Calculations on Fd-3m Y2Ti2O7(110) on F-43m GaAs(110) with r2SCAN+rVV10 yield a work per unit area to separate the interface into two free surfaces of 0.489 J/m^2, a closest atomic contact across the interface of 1.95 Å and an interface dipole (ID) of -1.62 eV. With r2SCAN+rVV10, we obtain for Ru(0001) deposited on HfGeO4(001) (scheelite structure) (remark: this method failed a lab check: a work of adhesion's change between two substrates) a reversible work per unit area to separate the interface into two free surfaces of 1.70 J/m^2, an adhesion work (no more than twice the surface energy of the metal) of 1.70 J/m^2 and a θ_c of 118 °. With r2SCAN+rVV10, we obtain for rhombohedral RbLuSe2(0001) on a tetragonal Ba2HfS4(001) substrate a work per unit area to separate the interface into two free surfaces of 0.23 J/m^2, a closest atomic contact across the interface of 3.39 Å and an interface dipole (ID) of -1.49 eV. Calculations on Al(001) deposited on C-terminated MoC(0001) (tungsten carbide structure) with r2SCAN+rVV10 (remark: this method failed its lab check) yield a reversible work per unit area to separate the interface into two free surfaces of 6.62 J/m^2, an adhesion work (no more than twice the surface energy of the metal) of 2.39 J/m^2 and a θ_c of 0 °. Calculations on tetragonal ZnSnAs2(110) on a cubic Ar(100) substrate, lattice match 3 with r2SCAN+rVV10 yield a work per unit area to separate the interface into two free surfaces of 0.0887 J/m^2, a closest atomic contact across the interface of 3.55 Å and an interface dipole (ID) of 0.145 eV. With r2SCAN+rVV10, we obtain for trigonal Sb2Te(0001) on a hexagonal BaAg5(0001) substrate a work per unit area to separate the interface into two free surfaces of 0.996 J/m^2, a closest atomic contact across the interface of 2.74 Å and a contact potential difference of 0.412 eV. Calculations on tetragonal BaTe3(100) on a trigonal Sm2O2S(0001) substrate with r2SCAN+rVV10 yield a work per unit area to separate the interface into two free surfaces of 0.288 J/m^2, a closest atomic contact across the interface of 2.50 Å and an interface dipole (ID) of 0.292 eV. Calculations on trigonal Li2ZrF6(10-10) on a tetragonal SnO2(100) substrate, lattice match 2 with r2SCAN+rVV10 yield a work per unit area to separate the interface into two free surfaces of 0.578 J/m^2, a closest atomic contact across the interface of 1.85 Å and an interface dipole (ID) of -1.69 eV.